With r2SCAN+rVV10, we obtain for Mg4TeSe3 (space group R3m) an energy above the hull (EAH) of 37 meV/atom, a cohesive energy of 3.56 eV per atom, a density ρ of 3.45 g/cc and a formation energy with SOC of -1.321 eV per atom.
With HSE06 hybrid DFT, we obtain for KRbNaInF6 (space group F-43m) a lowest zone-centre optic mode frequency (negative when imaginary) of -57.04 1/cm.
With r2SCAN+rVV10, we obtain for BiSr4SbO (space group I4mm, #107) an energy above the hull (EAH) of 0.0 meV/atom, a cohesive energy of 4.07 eV per atom, a density ρ of 5.36 g/cc and a formation energy with SOC of -1.783 eV per atom.
Calculations on pyrite-type RhSe2 (space group Pa-3) with r2SCAN meta-GGA yield a wavelength of the reflectance dip of 700 nm and a reflectivity at the bottom of the spectral dip of 28 %.
Calculations on Al3In2As2Sb3 (space group R3m, #160) with DFT (PBEsol) yield a modulus of rigidity (Hill average) of 28.04 GPa, an E_VRH of 71.79 GPa, a single-crystal elastic constant C11 of 97.31 GPa, a single-crystal elastic constant C12 of 35.59 GPa and a single-crystal elastic constant C13 of 30.12 GPa.
With r2SCAN+rVV10 with HSE06 band edges, we obtain for AlInN2(010) [Pmc21] [wurtzite (10-10)] on top of AlN(11-20) [P63mc] a valence band offset (AlInN2 relative to AlN) of 0.94 eV and a conduction band offset (AlInN2 relative to AlN) of -2.19 eV.
With HSE06 hybrid DFT, we obtain for ZnCdMg6O8 (space group P4/mmm, #123) a computed band gap of 2.96 eV.
With r2SCAN meta-GGA, we obtain for HfZn2O4 (space group C2/m, #12) an energy above the hull (EAH) of 68 meV/atom, a cohesive energy of 5.45 eV per atom, a density ρ of 6.96 g/cc and a formation energy with SOC of -2.494 eV per atom.
Calculations on GaInB2P4 (space group P1, #1) with HSE06 hybrid DFT yield a computed minimum direct band gap of 1.257 eV.
With HSE06 hybrid DFT, we obtain for Cu4PtO5 (space group P2/m) an ε_inf of 5.92, a n of 2.43, a Δn of 0.205, a sub-bandgap reflectance of 0.174 and an electronic polarizability of 16.6 Å³ per formula unit.
Calculations on Pd8Zr (space group I4/mmm, #139) with r2SCAN meta-GGA (remark: metallic, and in good metals electrons carry most of the heat) yield a Pugh's ratio B/G of 3.13, a longitudinal speed of sound of 4.80 km s⁻¹, a transverse sound velocity of 2.27 km s⁻¹, an average sound velocity of 2.55 km s⁻¹, a Debye temperature of 306 K and a κ_ph,min of 0.84 W/(m·K).
With r2SCAN+SOC, we obtain for CrInAsO6 (space group P42nm, #102) a spin magnetization μ₀M of 0.25 T.